{"compound": "Sn2Ba3", "space_group": "P43212", "method": "Meep, on r²SCAN+rVV10 with the gap of HSE06", "wire-grid extinction ratio at 365 nm [dB]": 26.6, "wire-grid transmittance at 365 nm [%]": 65}
{"compound": "CoMn", "space_group": "Pm-3m", "method": "Meep, on r²SCAN+rVV10", "wire-grid extinction ratio at 365 nm [dB]": 38.9, "wire-grid transmittance at 365 nm [%]": 67}
{"compound": "ZnNd5Se4", "space_group": "I4/m", "method": "Meep, on r²SCAN", "wire-grid extinction ratio at 365 nm [dB]": 9.0, "wire-grid transmittance at 365 nm [%]": 67}
{"compound": "Th4Al6La3CaSi6O10", "space_group": "R3m", "method": "Meep, on r²SCAN", "wire-grid extinction ratio at 365 nm [dB]": 31.5, "wire-grid transmittance at 365 nm [%]": 65}